Calculated properties

Br3Cl2In3Tl2 (Cm) by BEEF-vdW => cell volume V 769.9 Å³, number of atoms in the cell 20, volume per atom 38.50 Å³
Se2Te2VW (P3m1) by r2SCAN+rVV10 => cell volume (Z = 1) 138.5 Å³
wurtzite zinc sulfide by optB86b-vdW => unit cell volume (Z = 2) 79.07 Å³
barium lutetium lithium telluride BaLuLiTe3 (P21/m) by PET-MAD-S 1.6+D3(BJ) (machine-learned potential) => unit cell volume 386.8 Å³, number of formula units Z 2
beryllium palladium sulfide Be2PdS3 (P42/mmc) by r²SCAN => conventional cell volume 190.3 Å³, number of formula units Z 2
Ag4Hg4V3O12(AsO4) (Cmc21) by r²SCAN => unit cell volume 1590 Å³, number of atoms in the cell 112, volume per atom 14.20 Å³
Cs3F2H (Immm) by SevenNet-l3i5 (machine-learned potential) => cell volume (12 atoms) 364.9 Å³
Si5Ge3 (P-43m) by r²SCAN => unit cell volume 168.1 Å³, number of formula units Z 1